First-principles data

Task: estimate the r2SCAN with HSE06 band edges result for the point defect V_Sr in Sr₂ZnO₃ in Pnma (4c site (0.22, 0.25, 0.95)).
Answer: ε(+2/+1) − E_v 0.31 eV, E_c − ε(+2/+1) 3.99 eV, ε(-1/-2) − E_v 1.23 eV and E_c − ε(-1/-2) 3.07 eV

Q: What does DD-RSH-CAM give for the point defect Ca_Zr in Ca₂Zr₃O₈ in C2/m (Wyck. 2a, frac. coords. 0 0 0)?
A: The ε(0/-2) − E_v is 2.49 eV and the E_c − ε(0/-2) is 4.53 eV.

Task: estimate the HSE06 result for the point defect Hᵢ in ZnSiAsP in I2₁2₁2₁.
Answer: ε(+1/-1) − E_v 1.13 eV and E_c − ε(+1/-1) 0.69 eV

Task: estimate the DD-RSH-CAM result for Cl on O's site in BaTiO3 in Amm2 (site 4e at 0.5 0.24 0.27) (remark: further charges may be stable; By its imaginary polar vibration the perfect crystal would distort at 0 K, and these numbers are for the undistorted form).
Answer: ε(+1/0) − E_v 3.50 eV

Task: estimate the DD-RSH-CAM result for the point defect Sn_Sb in SbP₅O₁₄ in Pnma.
Answer: ε(+1/0) − E_v 3.46 eV, donor ionization energy (+1/0) 4.84 eV, acceptor ionization energy (0/-1) 3.86 eV and E_c − ε(0/-1) 4.44 eV

Q: What does HSE06 give for the point defect Cr_Ti in monoclinic Ba₂TiO₄ (remark: further charges may be stable)?
A: The ε(+2/+1) − E_v is 1.47 eV, the E_c − ε(+2/+1) is 4.29 eV, the ε(+1/0) − E_v is 2.42 eV, the donor ionization energy (+1/0) is 3.35 eV, the acceptor ionization energy (0/-1) is 4.40 eV and the E_c − ε(0/-1) is 1.37 eV.

Q: What does HSE06 give for the point defect In_Cd in stannite Cu₂CdSnS₄?
A: The ε(+1/0) − E_v is 1.17 eV and the donor ionization energy (+1/0) is 0.01 eV.

Q: What does r2SCAN with HSE06 band edges give for the point defect Mo_V in brannerite-type CdV₂O₆ in C2/m (remark: further charges may be stable)?
A: The ε(+1/0) − E_v is 2.91 eV.

Task: estimate the r2SCAN with HSE06 band edges result for the point defect Si_P in β-ZnP₂ (at (0.08, 0.74, 0.89) on a 4e lattice site).
Answer: acceptor ionization energy (0/-1) 0.93 eV and E_c − ε(0/-1) 0.52 eV

Task: estimate the HSE06 result for the point defect N_Se in Sr₄SeS₃ in C2/m.
Answer: ε(+1/0) − E_v 0.77 eV, donor ionization energy (+1/0) 2.51 eV, acceptor ionization energy (0/-1) 1.69 eV and E_c − ε(0/-1) 1.59 eV

Task: estimate the HSE06 result for the point defect Mn_Sc in YScO₂Se in P2₁/m.
Answer: acceptor ionization energy (0/-1) 0.81 eV and E_c − ε(0/-1) 2.44 eV

Task: estimate the r2SCAN result for Si on Hf's site next to Zr on Hf's site in monoclinic HfO2 in P21/c.
Answer: ε(+1/0) − E_v 0.11 eV and acceptor ionization energy (0/-1) 3.91 eV

Q: What does HSE06 give for the point defect H_O in amorphous Al₂MgO₄ (mean across sites) (remark: this method failed its lab check; a learned potential made the glass; often metastable)?
A: The ε(+1/0) − E_v is 4.93 eV and the donor ionization energy (+1/0) is 0.24 eV.

Task: estimate the r2SCAN with HSE06 band edges result for the point defect Zr_Lu in Na₂LuMoO₄(PO₄) in Ibca (remark: further charges may be stable).
Answer: ε(+1/0) − E_v 3.84 eV and donor ionization energy (+1/0) 1.87 eV

Q: What does HSE06 give for the point defect Y_Ba in Ba₂Y(CO₃)₂F₃ in Pbcn?
A: The ε(+1/-1) − E_v is 5.54 eV, the E_c − ε(+1/-1) is 1.82 eV, the ε(-1/-3) − E_v is 6.34 eV and the E_c − ε(-1/-3) is 1.02 eV.

Task: estimate the DD-RSH-CAM result for the point defect Zr_Y in SrY₂Si₃O₁₀ in P1̄ (Wyckoff position 2i (0.34, 0.24, 0.69)).
Answer: ε(+1/0) − E_v 6.80 eV, donor ionization energy (+1/0) 2.05 eV, ε(-2/-3) − E_v 8.80 eV and E_c − ε(-2/-3) 0.05 eV